Calculated properties

Compound, Space group, Theory, Result
InSeF, #12, r2SCAN+rVV10, first-order pressure coefficient of the electronic gap -136 meV/GPa; calculated dE_g/d ln V 2.75 eV; calculated change in the smallest direct energy gap per unit volumetric strain 0.78 eV; inverse volume compressibility 20.2 GPa
Rb2ZrTe3, #14, r2SCAN+rVV10, first-order pressure coefficient of the electronic gap -70.3 meV/GPa; calculated dE_g/d ln V 1.02 eV; calculated change in the smallest direct energy gap per unit volumetric strain 0.87 eV; inverse volume compressibility 14.5 GPa
CrTi(PO4)3, P1, r2SCAN+U, first-order pressure coefficient of the electronic gap 63.6 meV/GPa; calculated dE_g/d ln V -3.69 eV; calculated change in the smallest direct energy gap per unit volumetric strain -3.69 eV; d ln M/d ln V 1.99; inverse volume compressibility 58.1 GPa
Bi(TeO3)F, #11, r²SCAN, first-order pressure coefficient of the electronic gap -62.2 meV/GPa; calculated dE_g/d ln V 1.58 eV; calculated change in the smallest direct energy gap per unit volumetric strain 2.68 eV; inverse volume compressibility 25.4 GPa
IrSbP, #14, r²SCAN, first-order pressure coefficient of the electronic gap 9.6 meV/GPa; calculated dE_g/d ln V -1.58 eV; calculated change in the smallest direct energy gap per unit volumetric strain -3.84 eV; inverse volume compressibility 164 GPa
CaMoSiO5, C2/c, r2SCAN+U, first-order pressure coefficient of the electronic gap -14.0 meV/GPa; calculated dE_g/d ln V 1.72 eV; calculated change in the smallest direct energy gap per unit volumetric strain 0.23 eV; d ln M/d ln V 0.09; inverse volume compressibility 122 GPa
Ca2RhRuO6, #14, r²SCAN, first-order pressure coefficient of the electronic gap -4.2 meV/GPa; calculated dE_g/d ln V 0.78 eV; calculated change in the smallest direct energy gap per unit volumetric strain -0.38 eV; d ln M/d ln V 0.10; inverse volume compressibility 186 GPa
MnP4O12, #4, r2SCAN+U, first-order pressure coefficient of the electronic gap 97.3 meV/GPa; calculated dE_g/d ln V -2.57 eV; d ln M/d ln V 0.09; inverse volume compressibility 26.4 GPa
Ba9Ge4O, I4/m, r²SCAN, first-order pressure coefficient of the electronic gap 45.3 meV/GPa; calculated dE_g/d ln V -1.19 eV; calculated change in the smallest direct energy gap per unit volumetric strain 0.69 eV; inverse volume compressibility 26.3 GPa
MgV3O8, P21/c, r2SCAN+U, first-order pressure coefficient of the electronic gap -16.8 meV/GPa; calculated dE_g/d ln V 1.67 eV; calculated change in the smallest direct energy gap per unit volumetric strain 1.65 eV; d ln M/d ln V 0.24; inverse volume compressibility 99.4 GPa
Sr2In2O5, #12, r²SCAN, first-order pressure coefficient of the electronic gap 46.0 meV/GPa; calculated dE_g/d ln V -5.70 eV; calculated change in the smallest direct energy gap per unit volumetric strain -6.03 eV; inverse volume compressibility 124 GPa
Mn2Zr3Se8, #12, r2SCAN+rVV10, first-order pressure coefficient of the electronic gap -98.8 meV/GPa; calculated dE_g/d ln V 4.27 eV; calculated change in the smallest direct energy gap per unit volumetric strain 3.69 eV; d ln M/d ln V 0.13; inverse volume compressibility 43.2 GPa
C22H32Na2O16, P-1, r2SCAN+rVV10, first-order pressure coefficient of the electronic gap -69.4 meV/GPa; calculated dE_g/d ln V 1.31 eV; calculated change in the smallest direct energy gap per unit volumetric strain 0.99 eV; inverse volume compressibility 18.9 GPa
WOI3, #136, r2SCAN+U+rVV10, first-order pressure coefficient of the electronic gap 16.6 meV/GPa; calculated dE_g/d ln V -0.29 eV; calculated change in the smallest direct energy gap per unit volumetric strain 0.07 eV; d ln M/d ln V 0.47; inverse volume compressibility 17.4 GPa
Ca2OTe, #129, r²SCAN, first-order pressure coefficient of the electronic gap -44.7 meV/GPa; calculated dE_g/d ln V 2.50 eV; calculated change in the smallest direct energy gap per unit volumetric strain 2.55 eV; inverse volume compressibility 55.8 GPa
C7H9NO, Pc, r2SCAN+rVV10, first-order pressure coefficient of the electronic gap 5.1 meV/GPa; calculated dE_g/d ln V -0.05 eV; calculated change in the smallest direct energy gap per unit volumetric strain -0.25 eV; inverse volume compressibility 10.6 GPa
Sr6Te3SeS2, C2/m, r2SCAN+rVV10, first-order pressure coefficient of the electronic gap -62.9 meV/GPa; calculated dE_g/d ln V 2.71 eV; calculated change in the smallest direct energy gap per unit volumetric strain 1.80 eV; inverse volume compressibility 43.0 GPa
NiRe2O8·4H2O, #2, r2SCAN+U+rVV10, first-order pressure coefficient of the electronic gap -188 meV/GPa; calculated dE_g/d ln V 3.70 eV; calculated change in the smallest direct energy gap per unit volumetric strain 3.48 eV; d ln M/d ln V -0.02; inverse volume compressibility 19.7 GPa
K2RuO4, #62, r²SCAN, first-order pressure coefficient of the electronic gap -11.5 meV/GPa; calculated dE_g/d ln V 0.28 eV; calculated change in the smallest direct energy gap per unit volumetric strain 0.22 eV; d ln M/d ln V 0.05; inverse volume compressibility 24.5 GPa
Zr3Pt4Sb4, #121, r²SCAN, first-order pressure coefficient of the electronic gap 25.4 meV/GPa; calculated dE_g/d ln V -3.13 eV; calculated change in the smallest direct energy gap per unit volumetric strain -0.50 eV; inverse volume compressibility 123 GPa
Sr2CoTiO6, #225, r2SCAN+U, first-order pressure coefficient of the electronic gap -4.0 meV/GPa; calculated dE_g/d ln V 0.74 eV; calculated change in the smallest direct energy gap per unit volumetric strain 0.74 eV; d ln M/d ln V 1.88; inverse volume compressibility 185 GPa
Fe2(HPO3)F2, #62, r2SCAN+U, first-order pressure coefficient of the electronic gap -16.8 meV/GPa; calculated dE_g/d ln V 1.25 eV; calculated change in the smallest direct energy gap per unit volumetric strain 1.25 eV; d ln M/d ln V 0.03; inverse volume compressibility 74.5 GPa
NbC2H6SeCl5, #36, r2SCAN+rVV10, first-order pressure coefficient of the electronic gap -70.4 meV/GPa; calculated dE_g/d ln V 0.77 eV; calculated change in the smallest direct energy gap per unit volumetric strain 0.73 eV; inverse volume compressibility 10.9 GPa
Y4Hf3O12, #2, r²SCAN, first-order pressure coefficient of the electronic gap 14.1 meV/GPa; calculated dE_g/d ln V -2.45 eV; calculated change in the smallest direct energy gap per unit volumetric strain -3.26 eV; inverse volume compressibility 174 GPa